Computed values

formula; symmetry; case; method; result
delafossite InAgO2; R-3m, rhombohedral; +2.25% shear, axes [1-100] and [11-20]; HSE06; "mean nearest-neighbour distance 2.105 Å; minimum first-shell coordination distance d_min of Ag 2.083 Å; maximum first-shell bond length around silver 2.083 Å"
TlF3; Pnma; (100) surface, 8.8 Å film; r2SCAN; "mean nearest-neighbour distance 2.147 Å; slab thickness d between the centres of the outermost atoms 8.178 Å; closest atom–atom distance 2.067 Å"
orthorhombic LaInSe3; Pnma, orthorhombic; lattice fixed to that of LaLuSe3; r2SCAN; "mean nearest-neighbour distance 2.775 Å; average distance from the In site to its 6 nearest neighbors 2.768 Å"
(0 0 1) orthorhombic V2TiMoO8 surface; Immm, orthorhombic; t_film = 9.8 Å; r2SCAN; "mean nearest-neighbour distance 1.863 Å; slab thickness d between the centres of the outermost atoms 9.182 Å; closest atom–atom distance 1.765 Å"
(0 0 1) orthorhombic TiPt surface; Pnma, orthorhombic; t_film = 5.4 Å; PBEsol; "mean nearest-neighbour distance 2.530 Å; slab thickness d between the centres of the outermost atoms 3.721 Å; closest atom–atom distance 2.499 Å"
Zn2ZrTi; P4mm; on the lattice of Mg2ZrTi; r2SCAN; "mean nearest-neighbour distance 2.987 Å; average distance from the Zn site to its 12 nearest neighbors 3.145 Å"
triclinic Y4V3GaO12; P-1, triclinic; lattice fixed to that of Y4Al3GaO12; r2SCAN; "mean nearest-neighbour distance 1.990 Å; average distance from the V site to its 6 nearest neighbors 1.962 Å"
Cs4BiAsO5; Cm; on the lattice of Cs4BiSbO5; r2SCAN; "mean nearest-neighbour distance 2.311 Å; average distance from the As site to its 3 nearest neighbors 1.777 Å"
HfMgTi2Sb2; I4mm; on the lattice of HfMgTi2Bi2; r2SCAN; "mean nearest-neighbour distance 2.949 Å; average distance from the Sb site to its 9 nearest neighbors 3.005 Å"
Ge3S4Se2; -; sheet; PBEsol; "mean nearest-neighbour distance 2.425 Å; height difference Δz between the highest and lowest atoms 3.103 Å; cell parameter a 3.452 Å; length of lattice vector b 17.92 Å; average distance from the Ge site to its 6 nearest neighbors 2.453 Å"
(1 0 0) orthorhombic perovskite yttrium indium oxide surface; -; t_film = 11.6 Å; HSE06; "mean nearest-neighbour distance 2.128 Å; slab thickness d between the centres of the outermost atoms 10.26 Å; closest atom–atom distance 2.072 Å"
(1 0 0) tetragonal Mg2LaPd2 surface; I4/mmm, tetragonal; t_film = 10.3 Å; r2SCAN; "mean nearest-neighbour distance 2.751 Å; slab thickness d between the centres of the outermost atoms 8.568 Å; closest atom–atom distance 2.594 Å"